First-principles data

Q: What does r2SCAN give for Fe4KS5 (C2/m)?
A: The unit cell volume (Z = 4) is 967.6 Å³.

Task: estimate the r2SCAN+rVV10 result for AgLiO (I4/mmm).
Answer: cell volume V (Z = 8) 311.5 Å³ and volume per atom 12.98 Å³

Q: What does r2SCAN+rVV10 give for GaIn7TeSe7 (P3m1)?
A: The cell volume V is 473.7 Å³, the number of formula units Z is 1 and the volume per atom is 29.60 Å³.

Task: estimate the r2SCAN result for Ni3IrSi4 (Pm).
Answer: conventional cell volume (Z = 1) 100.8 Å³

Task: estimate the Stillinger-Weber (force field) result for HgCd2SeTe2 (I-4m2).
Answer: unit cell volume 380.4 Å³, number of formula units Z 2 and volume per atom 31.70 Å³

Q: What does r2SCAN+U give for NiCeSr2O6 (P2_1/c)?
A: The cell volume is 261.4 Å³ and the number of formula units Z is 2.

Task: estimate the PBEsol result for HfZnO3 (Pnma).
Answer: conventional cell volume (Z = 4) 224.2 Å³

Q: What does rVV10 give for Sn2Hf2Se3S5 (Cm)?
A: The unit cell volume is 593.3 Å³ and the number of formula units Z is 2.

Q: What does r2SCAN+rVV10 give for Be2CsAs2 (I4/mmm)?
A: The volume of the conventional unit cell (10 atoms) is 212.3 Å³.

Task: estimate the optB86b-vdW result for Pb3Ge7C2 (Cm).
Answer: unit cell volume 560.6 Å³ and number of formula units Z 2

Q: What does PBEsol give for AlAuV4B2 (Amm2)?
A: The volume of the unit cell is 198.9 Å³ and the number of formula units Z is 2.

Task: estimate the PBE+D3(BJ) result for MoReS2Se2 (P3m1).
Answer: volume of the unit cell 109.0 Å³ and number of atoms in the cell 6

Task: estimate the r2SCAN+rVV10 result for In2CdPbTe4 (P4/mmm).
Answer: unit cell volume (Z = 1) 242.2 Å³

Task: estimate the PET-MAD-S 1.6+D3(BJ) (machine-learned potential) result for PbCl2-type calcium difluoride.
Answer: volume of the conventional unit cell (12 atoms) 145.8 Å³

Q: What does r2SCAN give for AuAgPd2 (P2/m)?
A: The cell volume (Z = 1) is 64.28 Å³.

Q: What does PET-OMAD-S (machine-learned potential) give for InNa2AsI6 (R3)?
A: The unit-cell volume (hexagonal axes) is 1137 Å³ and the number of formula units Z is 3.